{"formula": "AlSbO₄", "sg": "P2/c", "xc": "r2SCAN", "magnetic moment [μB per atom]": 0.0}
{"formula": "CuMnS₂", "sg": "I4̄2d", "xc": "r2SCAN", "magnetic moment [μB per atom]": 1.0}
{"formula": "Cs₂MnSe₃", "sg": "Cmcm", "xc": "r²SCAN+rVV10", "magnetic moment [μB per atom]": 0.5}
{"formula": "LiPN₂", "sg": "P4₁2₁2", "xc": "r2SCAN", "magnetic moment [μB per atom]": 0.0}
{"formula": "Ca₅LaIn₃", "sg": "P6₃/mcm", "xc": "r2SCAN", "magnetic moment [μB per atom]": 0.1}
{"formula": "HgZn₁₇PdTe₁₈", "sg": "Pmn2₁", "xc": "r2SCAN", "magnetic moment [μB per atom]": 0.0}
{"formula": "Cs₂Cu₂F₇", "sg": "C2/m", "xc": "r2SCAN", "magnetic moment [μB per atom]": 0.0}
{"formula": "Sr4GaSn3", "sg": "Pmm2", "xc": "r2SCAN", "magnetic moment [μB per atom]": 0.0}
{"formula": "CaLa₃Fe₄O₁₂", "sg": "Pm", "xc": "r²SCAN+U", "magnetic moment [μB per atom]": 0.0}
{"formula": "LiCrVO₄", "sg": "Imma", "xc": "r²SCAN+U", "magnetic moment [μB per atom]": 0.0}
{"formula": "Y₂Ru₅Zn₅", "sg": "Pmmm", "xc": "r2SCAN", "magnetic moment [μB per atom]": 0.1}
{"formula": "MnGaF5", "sg": "C2/c", "xc": "r²SCAN+U", "magnetic moment [μB per atom]": 0.0}